{"formula": "Sr2RuSnO6", "sg": "Fm-3m", "xc": "r2SCAN", "conventional cell volume (Z = 4) [Å³]": 515.0, "volume per atom [Å³]": 12.87}
{"formula": "fcc cobalt", "xc": "MACE-MPA-0 (machine-learned potential)", "unit cell volume [Å³]": 43.57, "number of atoms in the cell": 4}
{"formula": "Li3NbSe2Te2", "sg": "Cmm2", "xc": "MACE-MPA-0 (machine-learned potential)", "volume of the unit cell (Z = 2) [Å³]": 531.9, "volume per atom [Å³]": 33.25}
{"formula": "C7H3ClN2O2", "sg": "P-1", "xc": "r2SCAN+rVV10", "cell volume [Å³]": 358.4, "number of formula units Z": 2}
{"formula": "GaAlP2", "sg": "R3m", "xc": "PBEsol", "unit-cell volume (hexagonal axes) [Å³]": 243.6, "number of atoms in the cell": 12}
{"formula": "Sr4N2ClI", "sg": "R-3m", "xc": "PET-OMat-S (machine-learned potential)", "conventional cell volume (hexagonal axes) [Å³]": 612.6, "number of formula units Z": 3, "volume per atom [Å³]": 25.53}
{"formula": "MoWCrPdN", "sg": "Pmmm", "xc": "MACE-MPA-0 (machine-learned potential)", "volume of the unit cell (Z = 1) [Å³]": 65.76}
{"formula": "CrS", "sg": "C2/c", "xc": "r2SCAN+D4", "unit cell volume (8 atoms) [Å³]": 130.2}
{"formula": "Yb2GeS4", "sg": "Pnma", "xc": "r2SCAN+rVV10", "unit cell volume [Å³]": 676.2, "number of atoms in the cell": 28}
{"formula": "ZrMoN2", "sg": "P-3m1", "xc": "PBEsol", "cell volume (Z = 1) [Å³]": 43.34, "volume per atom [Å³]": 10.84}
{"formula": "Ni2In", "sg": "Fd-3m", "xc": "TPSS", "volume of the conventional unit cell (Z = 8) [Å³]": 326.3}
{"formula": "V3Cr3Sb2", "sg": "R32", "xc": "PBEsol", "unit cell volume (hexagonal axes) [Å³]": 330.3, "number of formula units Z": 3}
{"formula": "CdAlGaSe3Te", "sg": "P1", "xc": "PBEsol", "unit-cell volume (7 atoms) [Å³]": 188.4}
{"formula": "antifluorite rubidium oxide", "xc": "r2SCAN+rVV10", "unit cell volume (Z = 4) [Å³]": 299.6}
{"formula": "Rb2PbO3", "sg": "Cmc21", "xc": "SevenNet-0 (machine-learned potential)", "unit cell volume [Å³]": 513.8, "number of formula units Z": 4, "volume per atom [Å³]": 21.41}
{"formula": "YO2", "sg": "Amm2", "xc": "PBEsol", "cell volume (12 atoms) [Å³]": 149.7}